We ran DFT-r2SCAN on Zn₁₃Ni (space group C2/m, No. 12) and found that its ΔE_f is -0.07 eV/atom.

When ZnSiPAs (space group I212121) is calculated with SCAN (remark: doubtful: it includes the strain energy of another functional's geometry), the ΔE_f is -0.30 eV/atom.

We ran r²SCAN+U on TiHfMnO₆ (space group P4₂nm, No. 102) and found that its mean net atomic charge of Mn from Bader analysis is 2.07 e, its mean net atomic charge of Hf from Bader analysis is 2.74 e, its mean net atomic charge of Ti from Bader analysis is 2.42 e and its mean net atomic charge of O from Bader analysis is -1.20 e.

When Cd3ZnS2Te2 (space group P3m1) is calculated with DFT-PBEsol, the wavenumber of the lowest-lying optical phonon at the Brillouin zone centre (negative if imaginary) is 23.36 cm^-1.

When PuInSrCl₆ (space group P-31c, No. 163) is calculated with r²SCAN+rVV10, the convex hull distance ΔE_hull is 87 meV per atom, the E_coh is 4.03 eV/atom, the ρ is 3.69 g/cm³ and the formation enthalpy with spin-orbit coupling is -2.221 eV/atom.

When AgZn (space group Cmmm) is calculated with DFT-r2SCAN, the unscreened Drude ħω_p is 9.26 eV, the smallest principal Drude plasma energy ħω_p is 8.98 eV, the ħω of the lowest plasmon is 10.20 eV, the localized surface plasmon resonance quality factor −ε_1/ε_2 at 633 nm is 1.4, the solar absorptance at zero transmittance is 18 % and the daylight transmission at 10 nm thickness is 33 %.

We ran DFT-r2SCAN on Ga₃AuSc₄ (space group Pmm2, No. 25) and found that its plasma frequency is 3.18 eV, its rms Fermi velocity ⟨v_F²⟩^(1/2) is 3.45 ×10⁵ m/s, its product of resistivity and mean free path is 18.2 ×10⁻¹⁶ Ω m², its minimum unscreened plasma frequency is 1.90 eV, its maximum plasma frequency is 4.50 eV and its electrical resistivity times electron mean free path (ρ·λ) for transport along the best axis is 9.94 ×10⁻¹⁶ Ω m².

When pyrite-type CdSe₂ (temperature: 600, carriers: electrons, doping: 19) is calculated with r²SCAN's bands with HSE06's correction to the gap (with spin-orbit coupling), the calculated electronic band gap E_g with SOC included is 1.48 eV.